Computed values

SrY2F8 in C2/m, (001) face by r²SCAN => surface energy σ 0.59 J/m²
Na3Sc2AlSe6 in C2/m by r2SCAN shifted to the HSE06 gap => n_∞ 2.48, ε_inf 6.14, refractive index at a wavelength of 589 nm 2.70, double refraction at long wavelengths 0.202, refractive-index anisotropy at 589 nm 0.324, direct absorption onset at α = 1 μm⁻¹ 2.68 eV
BaPdPtAu3 in P-6m2 by r²SCAN => ε_2^inter(3 eV) 10, ε_2^inter(5 eV) 4.6
Zr4RhZn in I422 by r²SCAN => electronic density of states at the Fermi level N(E_F) 0.91 per eV per atom
Zr2VN in Immm by PET-MAD-S 1.6 (machine-learned potential) => E_form -0.85 eV atom⁻¹
Li2HfF6 in P-31m, F vacancy by r2SCAN with HSE06 band edges (remark: further charges may be stable) => unpaired electron count at charge +1 0.00, unpaired electron count at charge 0 1, unpaired electron count at charge -1 0.00
WSi in P213 by r2SCAN, for the best-conducting or the mean polarisation (remark: above a zero of ε1 at 1.75 eV that is too damped to count) => lowest plasmon resonance energy (max-conductivity or avg. polarization) 23.52 eV
CrV2Te3Se in Cm by r²SCAN => electronic density of states at the Fermi level N(E_F) 0.24 per eV per atom
TbRh2B2C in I4/mmm, (100) surface, 7.5 Å film by GGA-PBEsol => total magnetic moment per atom 1.02 Bohr magnetons per atom
Si3As4 in P-43m by r2SCAN with spin–orbit coupling (remark: The undoped crystal's own electrons and holes change the coefficient by 10 μV/K or more up to 10¹⁸ per cm³ at 600 K and up to 10¹⁹ at 900 K, and the second set's often at heavier doping and lower temperature too. Those values hang on the gap, and on giving electrons and holes the same relaxation time. r2SCAN usually makes a gap too narrow. HSE06 gives these bands a gap of 0.92 eV) => intrinsic carrier conc. (T = 600 K) 2e+17 cm⁻³, intrinsic carrier conc. (T = 900 K) 3.4e+18 cm⁻³
film of Mg(0001) on Os(0001) by r2SCAN+rVV10 => ideal work of separation (W_sep) 3.10 J/m², shortest distance across the interface 2.62 Å, ΔΦ (Mg relative to Os) -1.58 eV
Al2Se3 (aluminium selenide) in Cc, Si_Al, site 4a at 0 0.08 0 by r2SCAN+rVV10 with HSE06 band edges => luminescence band width at 300 K for capture of a hole by the defect with charge -1 0.54 eV
LiPbRu2O8 in C2/m by r²SCAN => ruthenium site moment 0.59 μB
LiFeBr3 in Ama2 by HSE => magnitude of the largest Fe magnetic moment within atomic spheres 3.58 μB
CaCd3S4 in P-43m by HSE => theoretical energy gap 2.73 eV
Zr2Fe3Ni in R-3m, (0001) face by r²SCAN => surface energy σ 2.42 J/m²
K2TcI6 (potassium hexaiodotechnetate(IV)) in P21/c by r2SCAN+rVV10 => vibrational free energy F_vib at T = 50 K 14 meV atom⁻¹, vibrational free energy F_vib at T = 100 K 4 meV atom⁻¹, vibrational free energy F_vib at T = 200 K -31 meV atom⁻¹, vibrational free energy F_vib at T = 298 K -78 meV atom⁻¹, vibrational free energy F_vib at T = 600 K -268 meV atom⁻¹, vibrational free energy F_vib at T = 1000 K -578 meV atom⁻¹
SrFe4Al8 in I4/mmm by r²SCAN => ε_2^inter(3 eV) 17, ε_2^inter(5 eV) 11
Sn2PbO6 in Cm by r²SCAN => direction-averaged hole mass m_h (harmonic mean) 2.452 m_e, maximum phonon frequency at Γ (simulation cell) 734.1 cm⁻¹, ΔE_mix vs. C2/m PbO2 and C2/m SnO2 9.107 meV atom⁻¹
Pb3Zr2TiO9 in Cm, electrons in the conduction band by r2SCAN with spin–orbit coupling => Seebeck coefficient S at T = 900 K and doping concentration 1e+18 cm⁻³ -698 μV/K, Seebeck coefficient S at T = 900 K and doping concentration 1e+19 cm⁻³ -500 μV/K, Seebeck coefficient S at T = 900 K and doping concentration 1e+20 cm⁻³ -306 μV/K, Seebeck coefficient S at T = 900 K and doping concentration 1e+21 cm⁻³ -131 μV/K
Cu4Au2Ga in Cmmm by r²SCAN => ⟨ε_2^inter⟩ (800–2500 nm) 45
Li2Pd in P6/mmm by r²SCAN => n(Pd 4d) per atom summed over filled states 9.6, occupied Pd 4d band centre relative to E_F -2.66 eV
Ag2VPO6 in C2/m, -2% biaxial strain in the (010) plane by HSE => theoretical direct band gap 3.174 eV
Ag2BeGeSe4 in I-4 by AFQMC on cohesion (with the RPA's size correction) => E_coh (AFQMC) 3.406 eV atom⁻¹, proportion of the cohesion energy arising from correlation effects 45 %